DFT results

Formula, Space group, Case, Method, Remark, Highest Γ-point phonon frequency [cm-1]
tetragonal RbNi(CN)2Cl, I4/mmm, -, r2SCAN, has imaginary modes; without LO-TO splitting, 2239
tetragonal AgCd2AlS4, I-42m, -, r2SCAN, without LO-TO splitting, 429
Cu2CdIn2Se5, Cm, -, r2SCAN, without LO-TO splitting, 225
rhombohedral LaAuO2, R-3m, -, MACE-MPA-0 (machine-learned potential), without LO-TO splitting, 590
Ta8Al, I4/mmm, "+1% biaxial strain in the (001) plane, other dimensions held", PBEsol, without LO-TO splitting, 285
trigonal WVSi4C6, P3m1, -, SevenNet-0 (machine-learned potential), without LO-TO splitting, 821
tetragonal HfZrTi2P2, I4mm, -, PBEsol, without LO-TO splitting, 388
tetragonal SrAgF4, I4/mcm, -, r2SCAN, without LO-TO splitting, 443